DFT results

We ran optB88-vdW on CdCu2Mg2 [I4/mmm] (remark: without LO-TO splitting) and found that its top zone-centre optical mode is 358 cm⁻¹.

We ran DFT-r2SCAN on Cd7S2Se2Te3 [R3m] (on the lattice of Hg7S2Se2Te3) (remark: without LO-TO splitting) and found that its top zone-centre optical mode is 276 cm⁻¹.

We ran DFT-PBEsol on ordered Hf0.5Ti2.5WZn2 [I4/mmm] (remark: without LO-TO splitting) and found that its top zone-centre optical mode is 282 cm⁻¹.

When CaNaP [P-62m] is calculated with PET-MAD-S 1.6+D3(BJ) (machine-learned potential) (remark: without LO-TO splitting), the top zone-centre optical mode is 314 cm⁻¹.

When Nb3Se4 [P63/m] is calculated with DFT-r2SCAN (remark: without LO-TO splitting), the top zone-centre optical mode is 296 cm⁻¹.

When Cd4S5Sn [Imm2] is calculated with DFT-PBEsol (remark: without LO-TO splitting), the top zone-centre optical mode is 285 cm⁻¹.

We ran DFT-r2SCAN on AgGaO8S2 [C2/m] (remark: without LO-TO splitting) and found that its top zone-centre optical mode is 1283 cm⁻¹.

We ran rVV10 on BiI6Rh [C2] (-0.75% strain applied along the [100] axis) (remark: without LO-TO splitting) and found that its top zone-centre optical mode is 188 cm⁻¹.